Within LAK, cubic perovskite AgMgF3 (space group Pm-3m) is found to have a unit cell volume of 59.92 Å³ and a number of formula units Z of 1. LiPtAl2 (space group Fm-3m) was studied in DFT-LDA, where its cell volume V (Z = 4) equals 216.0 Å³. Within DFT (PBEsol), Na2O (space group P42/mnm) is found to have a unit cell volume of 99.25 Å³ and a number of atoms in the cell of 6. Within DFT (r2SCAN), Sc4CuGa3 (space group Pmm2) is found to have a unit-cell volume of 152.0 Å³ and a number of atoms in the cell of 8. Within r²SCAN+rVV10, Hg2Te (space group R3m) is found to have a unit cell volume (hexagonal axes, 45 atoms) of 1438 Å³. TiTa3Mn8 (space group P3m1) was studied in DFT (r2SCAN), where its unit cell volume equals 170.3 Å³, its number of atoms in the cell equals 12 and its volume per atom equals 14.19 Å³. Within Stillinger-Weber (force field), Cd3Hg3SSe5 (space group P3m1) is found to have a cell volume V of 328.6 Å³ and a number of atoms in the cell of 12. Within DFT-LDA, CO2 (space group Pbcn) is found to have a cell volume of 151.3 Å³ and a number of formula units Z of 4. Within DFT (PBEsol), Li8GeO6 (space group R-3) is found to have a unit cell volume (hexagonal axes) of 361.5 Å³ and a number of formula units Z of 3. Li2HSbS4 (space group P1) was studied in DFT (PBEsol), where its unit cell volume equals 163.0 Å³ and its number of formula units Z equals 1. NaCl-type LuTe was studied in DFT (PBE), where its unit-cell volume (8 atoms) equals 220.6 Å³ and its volume per atom equals 27.57 Å³. Within DFT (r2SCAN), SrPbB8O14 (space group Pm) is found to have a cell volume V (Z = 1) of 203.5 Å³.